DFT results

With r2SCAN+rVV10, we obtain for LiThNF2 (#141) a total spin moment of 0.00 μB per formula unit.
Calculations on Mn3AlAs3 (#20) with r2SCAN+rVV10 yield a total spin moment of 1.00 μB per formula unit.
Calculations on GdCr4Cu3O12 (#71) with PBE+U (remark: another spin order may be lower) yield a total spin moment of 7.0 μB per formula unit.
With DFT (r2SCAN), we obtain for NiPd12Bi3 (#123) a total spin moment of 0.00 μB per formula unit.
Calculations on G-phase Ta6Co16Si7 with DFT (r2SCAN) (remark: the magnetic order is undecided) yield a total spin moment of 0.00 μB per formula unit.
With r2SCAN+rVV10, we obtain for LaMnCoGe2 (#119) (remark: other calculations of this phase find no net moment) a total spin moment of 5.06 μB per formula unit.
Calculations on Lu2Ni12As7 (#174) with DFT (r2SCAN) yield a total spin moment of 0.00 μB per formula unit.
With HSE06+D3, we obtain for SrSnO2 (#59) a total spin moment of 0.00 μB per formula unit.
Calculations on Mn4Al5Pb (#129) with DFT (r2SCAN) yield a total spin moment of 0.00 μB per formula unit.
With DFT (LDA), we obtain for inverse Heusler Fe2CoSi a total spin moment of 4.76 μB per formula unit.
With DFT (PBE), we obtain for LaTaSiO6 (#20) a total spin moment of 0.00 μB per formula unit.
Calculations on Sr2Cu(OH)6 (P21/c) with r2SCAN+rVV10 (remark: the magnetic order is undecided) yield a total spin moment of 1.00 μB per formula unit.